DFT results

| formula | symmetry | method | result |
|---|---|---|---|
| YAgF4 | P4/mmm, #123 | DFT (r2SCAN) | n-type DOS effective mass 0.58 m_0; conduction-band effective DOS at 300 K 1.1e+19 cm^-3; energy offset of the second conduction band from the first 2.45 eV; effective mass (holes) 14 m_0; valence-band density-of-states effective mass 29 m_0; effective density of states in the valence band at 300 K 4e+21 cm^-3 |
| Bi4Ru6O19 | P1, #1 | DFT (r2SCAN) | E(VB) − E(VB−1) in the spin channel of the valence-band maximum 0.01 eV |
| LaScGe2O7 | C2, #5 | DFT (r2SCAN) | static εr 12.4 |
| Ni2Pd2Zn3 | R-3m | DFT (r2SCAN) | lightness (L*) 80; a* value 2; CIELAB b* (+ yellow, − blue) 6; C* 6 |